First-principles data

1. La3Ga (space group Pm-3m, cubic): PBEsol unit-cell volume (4 atoms) 113.0 Å³, volume per atom 28.25 Å³
2. LaInO (space group P4/nmm, tetragonal): MACE-MPA-0 (machine-learned potential) unit-cell volume (6 atoms) 142.9 Å³, volume per atom 23.82 Å³
3. Ca3UN4 (space group I4/mmm, tetragonal): r2SCAN unit-cell volume 235.5 Å³, number of formula units Z 2, volume per atom 14.72 Å³
4. Zr2CrB2 (space group P4/mbm, tetragonal): r2SCAN unit-cell volume (Z = 2) 133.3 Å³, volume per atom 13.33 Å³
5. RhGa2O6 (space group Pnnm, orthorhombic): PBEsol unit-cell volume (Z = 2) 190.6 Å³
6. YPd5Te (space group P4/mmm, tetragonal): revTPSS unit-cell volume 125.0 Å³, number of formula units Z 1
7. Ni3AuSb8 (space group R-3, rhombohedral): PET-OMat-S (machine-learned potential) unit-cell volume (hexagonal axes, 36 atoms) 791.2 Å³
8. Zr2SnC MAX phase (space group P63/mmc, hexagonal): revPBE+D3 unit-cell volume (8 atoms) 139.0 Å³
9. NaSr4B3N6 (space group Im-3m): HSE06 unit-cell volume 428.3 Å³, number of atoms in the cell 28, volume per atom 15.30 Å³
10. α-TiCl3: r2SCAN+D3(BJ) (remark: doubtful: the run may have ended in a false, metastable or unconverged electronic or spin state) unit-cell volume (hexagonal axes) 538.2 Å³, number of atoms in the cell 24, volume per atom 22.42 Å³
11. ordered Mg0.5Cd0.5S0.5Se0.5 (space group R3m, rhombohedral): r2SCAN unit-cell volume (hexagonal axes) 308.2 Å³, number of atoms in the cell 12
12. C7BrF4N (space group Pna21, orthorhombic): PET-OMAD-S+D3(BJ) (machine-learned potential) unit-cell volume (52 atoms) 725.4 Å³
13. CoPTe (space group Pca21, orthorhombic): SevenNet-0 (machine-learned potential) unit-cell volume 197.5 Å³, number of formula units Z 4
14. Ca2MgSe3 (space group Immm, orthorhombic): PET-MAD-S 1.6 (machine-learned potential) unit-cell volume 292.1 Å³, number of atoms in the cell 12
15. β-MoSi2 (space group P6222): SCAN unit-cell volume 119.4 Å³, number of atoms in the cell 9
16. TiMoCo2Si2 (space group P21/m, monoclinic): PBE unit-cell volume 153.4 Å³, number of formula units Z 2, volume per atom 12.79 Å³
17. RbKPu2Cl8 (space group P2/m, monoclinic): r2SCAN+rVV10 unit-cell volume 396.1 Å³, number of formula units Z 1
18. ordered V2W0.5Mo1.5O11 (space group Cc, monoclinic): r2SCAN unit-cell volume (120 atoms) 1570 Å³
19. Ba2VNiO6 (space group P4/mmm, tetragonal): PBE unit-cell volume (10 atoms) 127.9 Å³
20. FeVSiO5 (space group C2/c): PBE+U unit-cell volume (Z = 4) 370.2 Å³
21. MnS (space group P-3m1, trigonal): r2SCAN+rVV10 unit-cell volume (4 atoms) 80.12 Å³, volume per atom 20.03 Å³
22. MnCl3 (space group Cc, monoclinic): r2SCAN+rVV10 unit-cell volume (16 atoms) 355.0 Å³
23. Ir (space group R-3m, rhombohedral): PET-OMat-S (machine-learned potential) unit-cell volume (hexagonal axes, 9 atoms) 131.1 Å³
24. antiperovskite Sc3InC: PBEsol unit-cell volume 91.48 Å³, number of formula units Z 1